Simulation summary

ZrPt6Zn5 in Cmmm was studied in DFT-r2SCAN, where its cell volume (24 atoms) equals 356.9 Å³.
monoclinic S$_4$TaV in P2/c, no. 13 was studied in DFT-PBEsol, where its unit-cell volume equals 208.8 Å³ and its number of atoms in the cell equals 12.
Within r²SCAN+rVV10, monoclinic zirconium triselenide (ZrSe$_3$) in P2$_1$/m, no. 11 is found to have a unit cell volume of 192.6 Å³ and a number of formula units Z of 2.
orthorhombic HfSi$_6$Ta$_2$ in C222, no. 21 was studied in DFT-PBE, where its cell volume equals 272.2 Å³ and its number of formula units Z equals 2.
CsLaCl4 in R-3m was studied in DFT-PBEsol, where its unit-cell volume (hexagonal axes) equals 585.8 Å³, its number of formula units Z equals 3 and its volume per atom equals 32.55 Å³.
Within GFN1-xTB (tight binding), orthorhombic CN$_3$Ti$_4$ in Cmmm, no. 65 is found to have a unit cell volume of 150.0 Å³ and a number of formula units Z of 2.
Mg4PdCu in I422 was studied in r²SCAN+D3(BJ)-ATM+SOC, where its cell volume equals 215.8 Å³ and its number of atoms in the cell equals 12.
Within DFT-r2SCAN, IrSeBr in P63mc is found to have a cell volume V (Z = 2) of 145.3 Å³.
ThSeF2 in Pmmn was studied in MS0, where its unit cell volume (8 atoms) equals 138.2 Å³.
rhombohedral Pd$_4$W in R-3m, no. 166 was studied in DFT-r2SCAN, where its volume of the unit cell (hexagonal axes) equals 225.7 Å³, its number of atoms in the cell equals 15 and its volume per atom equals 15.05 Å³.
rhombohedral SSe$_2$Zn$_3$ in R3, no. 146 was studied in MACE-MPA-0 (machine-learned potential), where its unit cell volume (hexagonal axes) equals 813.5 Å³ and its number of atoms in the cell equals 36.
monoclinic AlAsBeS$_4$Zn$_3$ in P2$_1$, no. 4 was studied in DFT-r2SCAN, where its unit-cell volume equals 381.2 Å³, its number of formula units Z equals 2 and its volume per atom equals 19.06 Å³.